Simulation summary

Calculations on Rb₂AuBi (Cmcm) with r2SCAN+rVV10 yield a phonon entropy at 50 K of 66.8 J/(mol K), a phonon entropy at 100 K of 124.8 J/(mol K), a phonon entropy at 200 K of 190.4 J/(mol K), a phonon entropy at 298 K of 229.6 J/(mol K), a phonon entropy at 600 K of 299.2 J/(mol K) and a phonon entropy at 1000 K of 350.0 J/(mol K).

With r2SCAN+rVV10, we obtain for Sr₂Ca₂As₂O (I4/mmm) a phonon entropy at 50 K of 23.8 J/(mol K), a phonon entropy at 100 K of 80.5 J/(mol K), a phonon entropy at 200 K of 172.2 J/(mol K), a phonon entropy at 298 K of 234.5 J/(mol K), a phonon entropy at 600 K of 352.1 J/(mol K) and a phonon entropy at 1000 K of 440.3 J/(mol K).

With DFT (r2SCAN), we obtain for half-Heusler DyPdBi a phonon entropy at 50 K of 19.8 J/(mol K), a phonon entropy at 100 K of 54.9 J/(mol K), a phonon entropy at 200 K of 101.4 J/(mol K), a phonon entropy at 298 K of 130.2 J/(mol K), a phonon entropy at 600 K of 181.8 J/(mol K) and a phonon entropy at 1000 K of 219.9 J/(mol K).

Calculations on gallium antimonate (GaSbO₄) (P2₁/c) with DFT (r2SCAN) yield a phonon entropy at 50 K of 3.6 J/(mol K), a phonon entropy at 100 K of 19.2 J/(mol K), a phonon entropy at 200 K of 59.4 J/(mol K), a phonon entropy at 298 K of 97.8 J/(mol K), a phonon entropy at 600 K of 184.2 J/(mol K) and a phonon entropy at 1000 K of 256.2 J/(mol K).

Calculations on Nb₂FePtSn₂ (I4̄2d) with DFT (r2SCAN) yield a phonon entropy at 50 K of 15.0 J/(mol K), a phonon entropy at 100 K of 57.6 J/(mol K), a phonon entropy at 200 K of 135.6 J/(mol K), a phonon entropy at 298 K of 189.6 J/(mol K), a phonon entropy at 600 K of 290.4 J/(mol K) and a phonon entropy at 1000 K of 366.0 J/(mol K).

As measured, NaNbO3 (rhombic, Pbcm) has a standard entropy of 117 J/(mol K) (298 K). With DFT (r2SCAN), we obtain for sodium metaniobate (NaNbO₃) (Pna2₁) a phonon entropy at 50 K of 5.5 J/(mol K), a phonon entropy at 100 K of 25.5 J/(mol K), a phonon entropy at 200 K of 69.5 J/(mol K), a phonon entropy at 298 K of 105.5 J/(mol K), a phonon entropy at 600 K of 182.0 J/(mol K) and a phonon entropy at 1000 K of 243.0 J/(mol K).

Calculations on AgV₂O₆ (P1̄) with DFT (r2SCAN) yield a phonon entropy at 50 K of 10.8 J/(mol K), a phonon entropy at 100 K of 40.5 J/(mol K), a phonon entropy at 200 K of 109.8 J/(mol K), a phonon entropy at 298 K of 170.1 J/(mol K), a phonon entropy at 600 K of 301.5 J/(mol K) and a phonon entropy at 1000 K of 410.4 J/(mol K).

Calculations on Cs₂VF₆ (Immm) with r2SCAN+U yield a phonon entropy at 50 K of 57.6 J/(mol K), a phonon entropy at 100 K of 126.9 J/(mol K), a phonon entropy at 200 K of 229.5 J/(mol K), a phonon entropy at 298 K of 303.3 J/(mol K), a phonon entropy at 600 K of 448.2 J/(mol K) and a phonon entropy at 1000 K of 559.8 J/(mol K).